DFT results

- CeNi2Ga7 (Cmcm): DFT (r2SCAN) volume 17.1 Å³ per atom